β-C$_{2}$H$_{2}$O$_{4}$ (at 2 GPa) was studied in r2SCAN+D3(BJ), where its longest distance from O to its first shell of neighbours equals 1.222 Å and its change in volume equals -7.809 %.